Computed values

According to DFT (r2SCAN), MgCoRh2 intermetallic (Fm-3m) has a calculated VBM–CBM gap of 0.00 eV.